At the r²SCAN+U level, orthorhombic perovskite lanthanum chromium oxide shows an energy above hull of 0.0 meV/atom and a density of 6.73 g/cm³. Measurements on LaCrO3 (Pnma) find a density of 6.773 g/cm³ (perovskite, from unit-cell volume). According to r²SCAN+rVV10, K4InI5 (R-3m) has an energy above hull of 17 meV/atom, a cohesive energy of 2.80 eV/atom, a density of 3.52 g/cm³ and a formation energy with spin-orbit coupling of -1.427 eV/atom. At the r²SCAN+rVV10 level, rhombohedral NpHo$_3$Cs$_3$S$_8$ (R$\bar{3}$m) (remark: 4f levels left out) shows an energy above hull of 0.0 meV/atom, a density of 5.11 g/cm³ and a net moment without 4f moments of 3 μB per formula unit. At the r²SCAN+rVV10 level, silver beryllium bromide (Ag₂BeBr₄) (I4̄2m) shows an energy above hull of 43 meV/atom, a cohesive energy of 3.00 eV/atom and a density of 4.62 g/cm³.